LaPtAg (space group Pnma, No. 62)
functional: r2SCAN
imaginary part of the interband dielectric function at 3 eV: 14
imaginary part of the interband dielectric function at 5 eV: 7.8

Zn3Te2Se (space group Cc), interstitial Te, in the growth that favours it most
functional: r2SCAN+rVV10 with HSE06 band edges
remark: further charges may be stable
energy of formation for net charge +2 with the electron chemical potential at the VBM: 2.19 eV
energy of formation for net charge 0 with the electron chemical potential at the VBM: 2.86 eV
energy of formation for net charge -1 with the electron chemical potential at the VBM: 5.05 eV

La12Ni5Zn (space group Immm)
functional: r2SCAN
electric field gradient V_zz at Zn: -1.70 ×10²¹ V/m²
EFG asymmetry parameter η at the Zn site: 0.12
unsigned quadrupole coupling constant (QCC) of Zn: 5.02 MHz
highest nuclear quadrupole resonance frequency of zinc: 1.50 MHz

Sc2Ni3Be (space group R-3m), (0001) surface, no spin
functional: r2SCAN
γ_surf: 1.87 J m⁻²